Pt-In compound Pt3In in #139 by r²SCAN → lowest q = 0 optical phonon frequency ν_opt (minus sign if imaginary) 74.83 cm⁻¹
Ag3V4S8 (silver vanadium sulfide) in #8 by r²SCAN → atomic volume 18.7 Å³/atom
Co2Ag2CuRh in C2/m by PBEsol → atomic volume 13.4 Å³/atom
Nb2TiSiC4 in #156 by HSE06 (remark: doubtful: the k-mesh, or the interpolation on it, may be too coarse) → density of electronic states g(E) within roughly 0.2 eV on either side of the Fermi level 0.345 states/eV per atom
wurtzite ZnS in P63mc, Zn on S's site, in the growth that favours it most by r²SCAN with HSE06 band edges → E_form at the VBM (q = +2) -0.44 eV, E_form at the VBM (q = +1) 1.35 eV, E_form at the VBM (q = 0) 3.31 eV, E_form at the VBM (q = -1) 6.03 eV, E_form at the VBM (q = -2) 9.54 eV, E_form at the VBM (q = -3) 13.22 eV
Ca-Mg-In compound CaMg2In3 in #194 by r²SCAN → real dielectric function ε1(633 nm) -26, imaginary part of the dielectric constant at a wavelength of 633 nm 22
β-Si3N4, interstitial O paired with a Mg substitutional on Si by HSE06 (remark: the host may rearrange around Mg_Si–O_i(-4); Mg_Si–O_i(-4) may not be converged; Mg_Si–O_i can rearrange into a lower defect; shallow levels aren't counted) → lowest stable q -4 e
La4Rh4O11 (lanthanum rhodium oxide) in #6 by r²SCAN+SOC → valence-band spin splitting 23 meV, spin-splitting coefficient αVB 1.4 eV Å, SOC-induced conduction-band spin splitting 9 meV
P63mc BeO(11-20) on C2/c GdNbO4(110) by r²SCAN+rVV10 → interface separation energy 1.07 J m-2, shortest nearest-neighbor distance across the interface 1.62 Å, interfacial dipole shift 1.73 eV
Sc2MnMoO6 (scandium manganese molybdenum oxide) in #146 by r²SCAN+rVV10 → net spin moment 0.70 μ_B/atom
MnInO3 in P63cm by r²SCAN+U → u_rms,∥c(Mn, 298 K) 0.056 Å, u_rms,⊥c(Mn, 298 K) 0.074 Å, u_rms,∥c(In, 298 K) 0.081 Å, u_rms,⊥c(In, 298 K) 0.061 Å, u_rms,∥c(O, 298 K) 0.077 Å, u_rms,⊥c(O, 298 K) 0.078 Å
TlHS4 in #2 by r²SCAN+rVV10 → conduction-band mass along the layers 0.87 m_0, electron effective mass mn* (density of states) 0.92 m_0, electron effective density of states (Nc) at room temperature 2.2e+19 cm⁻³, E_CB2 − E_CB1 0.84 eV, effective mass of a hole (m*h) 1.6 m_0, mh* (∥ layers) 1.7 m_0